DFT results

Crystal, Symmetry, Functional, Result
monoclinic BaAl2O4 (barium aluminate), No. 5, r²SCAN, unit cell volume 417.1 Å³; number of atoms in the cell 28
monoclinic RbSc2SbSe5, No. 11, r²SCAN+rVV10, unit cell volume (Z = 2) 505.3 Å³; volume per atom 28.07 Å³
monoclinic BiTaO4 (bismuth tantalate), No. 15, vdW-DF-cx, unit cell volume (Z = 4) 332.6 Å³
tetragonal Au2HgSiSe4, No. 121, HISS, unit cell volume 401.0 Å³; number of atoms in the cell 16
CSi3, P3m1, CHGNet 0.3.0 (machine-learned potential), unit cell volume 56.40 Å³; number of formula units Z 1; volume per atom 14.10 Å³
orthorhombic LuFeB4, No. 65, r²SCAN, unit cell volume (Z = 4) 219.4 Å³
trigonal BaZn2Sb2, No. 164, MACE-MPA-0 (machine-learned potential), unit cell volume 148.3 Å³; number of atoms in the cell 5
orthorhombic Ba4NiTaO8, No. 65, SevenNet-0 (machine-learned potential), unit cell volume 459.7 Å³; number of atoms in the cell 28; volume per atom 16.42 Å³